Computed values

According to r2SCAN+rVV10, SrO2 (001) on a NdSF (001) substrate has a work of separation of 0.36 J/m², a shortest distance across of 2.96 Å and an interface dipole of -0.23 eV.

At the r2SCAN+rVV10 level, Sb2Se3 (100) on a cubic CdS (110) substrate shows a work of separation of 0.36 J/m², a shortest distance across of 3.01 Å and an interface dipole of -0.56 eV.

According to r2SCAN+rVV10, AlInP2 (100) [zincblende (110)] on an Ag2GeS3 (100) substrate has a work of separation of 0.666 J/m², a shortest distance across of 2.16 Å and an interface dipole of 0.273 eV.

At the r2SCAN+rVV10 level, LaCuOS (001) on a tetragonal BaTiO3 (100) substrate shows a work of separation of 1.65 J/m², a shortest distance across of 1.91 Å and an interface dipole of -0.475 eV.

According to r2SCAN+rVV10, Ru (10-10) on a BaO (100) substrate (remark: this method failed a lab check: work of separation) has a work of separation of 1.22 J/m².

According to r2SCAN+rVV10, F-43m AlP(100) on P212121 BaSiO3(001) has a work of separation of 1.29 J/m², a shortest distance across of 1.77 Å and an interface dipole of 3.21 eV.

According to r2SCAN+rVV10, Cu2SnTe3 (101) on a CaAgAs (10-10) substrate (remark: this method failed a lab check: work of separation) has a work of separation of 1.25 J/m².

At the r2SCAN+rVV10 level, F-43m ZnS(100) on Cmce Bi2TeO6(010) shows a work of separation of 1.64 J/m², a shortest distance across of 2.00 Å and an interface dipole of 1.57 eV.

According to r2SCAN+rVV10, InAs (111)A on a Ge2Sb2Te5 (0001) substrate has a work of separation of 0.400 J/m², a shortest distance across of 3.17 Å and an interface dipole of 0.0567 eV.

At the r2SCAN+rVV10 level, La2O2Te (102) on an orthorhombic BaTiO3 (100) substrate shows a work of separation of 1.69 J/m², a shortest distance across of 1.87 Å and an interface dipole of -1.15 eV.

According to r2SCAN+rVV10, LiPd (0001) on a Sb2TeSe2 (0001) substrate (remark: this method failed a lab check: work of separation) has a work of separation of 1.07 J/m².

At the r2SCAN+rVV10 level, P2/c InTaO4(11-1) on C2221 BaNb2O6(001) shows a work of separation of 1.55 J/m², a shortest distance across of 1.93 Å and an interface dipole of 0.50 eV.